Simulation summary

When keutschite (AgAsCu₂S₄) is calculated with DFT-r2SCAN, the compression modulus is 74 GPa.
When tetragonal ordered HgSn₀.₅Ge₀.₅As₂ [I4̄] is calculated with r2SCAN+rVV10, the compression modulus is 61 GPa.
We ran Stillinger-Weber (force field) on monoclinic ordered ZnSe₀.₇₅Te₀.₂₅ [Cm] and found that its compression modulus is 74 GPa.
When Zr3TeSe2 [R32] is calculated with DFT-r2SCAN, the compression modulus is 114 GPa.
We ran DFT-r2SCAN on monoclinic AuMnPd₄ [C2/m] and found that its compression modulus is 165 GPa.
When orthorhombic Al₁₀CeRu₂ [Cmcm] is calculated with DFT-r2SCAN, the compression modulus is 117 GPa.
When Mg2AlVO6 [R3] is calculated with DFT-r2SCAN, the compression modulus is 178 GPa.
When triclinic F₈In₂Ta [P1̄] is calculated with r2SCAN+rVV10, the compression modulus is 29 GPa.